* CdHgSeTe in #160: GGA-PBEsol cell volume (hexagonal axes) 376.8 Å³, number of atoms in the cell 12